Rb2PdF6 in Fm-3m, self-trapped hole by r²SCAN -> EST 0.88 eV, energy level above the valence band maximum 1.88 eV, lattice distortion energy 1.00 eV
tetragonal Li2MgGeTe4 in I-4, (100) face by r2SCAN+rVV10 -> surface electron affinity (semilocal DFT) 4.10 eV, E_vac − E_VBM (semilocal DFT) 5.48 eV
rhombohedral BaRhCu2 in R3m by r²SCAN -> B0 68 GPa
cubic BaV4Sb12 in Im-3, double counting: fixed, kelvin: 600 by PBEsol+DMFT at 600 K with a fixed double counting -> spectral weight on magnetic ions normalised to the total at the poorer edge of the DMFT energy gap, assigned 0 if there is no gap or a broad band sets it 0.00 %
monoclinic (NH4)2ZnF4 in P21/c by r2SCAN+rVV10 -> hole density-of-states effective mass 3.1 m₀, VB effective density of states at 300 K 1.4e+20 cm^-3, valence-band separation Ev1 − Ev2 0.40 eV
orthorhombic ZrMn6Al6 in Imm2 by r²SCAN -> B0 99 GPa
TlAgHg2S4 in I-42m by r2SCAN+rVV10 -> first-neighbor distance r(Ag–S) 2.52 Å, first-neighbor distance r(Tl–S) 2.55 Å, first-neighbor distance r(Hg–S) 2.56 Å
orthorhombic TbCo2P in Pnma, (101) face, no spin by r²SCAN -> specific surface energy 1.53 J/m^2
AuCu3-type ScIn3, (111) face, top layer ScIn3, then ScIn3 by r²SCAN -> work function φ 4.09 eV
In0.1875Al0.625Ga0.1875N/gallium nitride interface, pseudomorphic on GaN(0001) by HSE06 + spin-orbit coupling -> computed band gap Eg of the first layer 3.664 eV, computed band gap Eg of the second layer 3.223 eV
Y6Se5 in C2/m by r2SCAN+rVV10 -> first-neighbor distance r(Y–Se) 2.84 Å
monoclinic Ba3WO6 (tribarium tungstate) in C2/m, free carriers (electrons) by r2SCAN + spin-orbit coupling -> thermopower S with 1e+18 carriers/cm³ at 900 K -684 μV K⁻¹, thermopower S with 1e+19 carriers/cm³ at 900 K -487 μV K⁻¹, thermopower S with 1e+20 carriers/cm³ at 900 K -296 μV K⁻¹, thermopower S with 1e+21 carriers/cm³ at 900 K -135 μV K⁻¹